We ran PBE on Sn2GeSiTe8 [Pmmm] and found that its conventional cell volume (12 atoms) is 401.7 Å³ and its volume per atom is 33.48 Å³.
When monoclinic Ge1 Ni1 Pt1 Si1 [Pm, No. 6] is calculated with BLYP, the conventional cell volume (Z = 2) is 125.3 Å³ and the volume per atom is 15.67 Å³.
When Ta3Al2S6 [R32] is calculated with PET-MAD-S 1.6 (machine-learned potential), the conventional cell volume (hexagonal axes, Z = 3) is 579.6 Å³.
We ran AM05 on RbOsF6 [R-3] and found that its conventional cell volume (hexagonal axes, 24 atoms) is 426.0 Å³.